Calculated properties

crystal, space group, system, functional, remark, result
YCeK2Se4, "P2/m, No. 10", -, r²SCAN+rVV10, -, K 3p orbital occupancy per atom 6.0; barycentre of the filled part of the K 3p band referenced to the valence band edge E_v -14.47 eV; Ce 5d orbital occupancy per atom 1.7; Ce 4f orbital occupancy per atom 1.2; barycentre of the filled part of the Ce 4f band referenced to the valence band edge E_v -0.27 eV; Y 4d orbital occupancy per atom 1.7
TaB2(10-12) (P6/mmm)/AgCd2GaS4(100) (Pmn21) interface, -, -, r²SCAN+rVV10, this method failed a lab check: work of separation, work of interfacial separation 2.15 J m-2
NpNa5O6, "C2/m, No. 12", -, r²SCAN shifted to the HSE06 gap+SOC, -, direct absorption edge (α = 1 μm⁻¹) 3.00 eV; calculated optical absorption onset relative to E_g 0.01 eV; direct absorption edge (α = 10 μm⁻¹) 3.67 eV; direct absorption coefficient at 589 nm 0.00 per μm; ideal PCE at 0.5 μm absorber thickness (direct transitions only) 3.6 %
SrHg2Sn2, C2/m, -, DFT-r2SCAN, -, "lightness in the CIE L*a*b* color space 82; CIELAB a* (+ red, − green) 1; CIE 1976 b* coordinate -2; chroma (C*_ab) 2"
TaCaO2N, "Pmc21, No. 26", for T = 600 K, DFT-r2SCAN, -, median mean free path of heat-carrying phonons 6.0 nm; median speed of heat-carrying phonons 3.1 km/s; median τ_ph (heat carriers) 2.3 ps
SnAgSrBa, "F-43m, No. 216", -, DFT-r2SCAN, elastically unstable, elastic modulus c11 29.8 GPa; elastic modulus c12 32.4 GPa; elastic modulus c44 21.1 GPa
IrMnCeSi2, "I-4m2, No. 119", -, DFT-r2SCAN, -, Ce 5d orbital occupancy per atom 2.5; occupied Ce 5d band centre relative to E_F -2.92 eV; Ce 4f orbital occupancy per atom 1.1; occupied Ce 4f band centre relative to E_F -0.46 eV; Mn 3d orbital occupancy per atom 5.6; occupied Mn 3d band centre relative to E_F -3.01 eV
In3Sc5, "P63/mcm, No. 193", -, DFT-r2SCAN, -, unscreened free-carrier plasma energy ħω_p 1.71 eV; minimum Drude plasma frequency over polarization directions 1.63 eV; lowest bulk plasmon energy 12.75 eV; localised surface plasmon Q factor (−ε_1/ε_2) for 633 nm light 0.36; solar absorptance of an opaque sample 46 %; light transmittance τ_v of a 10 nm layer 41 %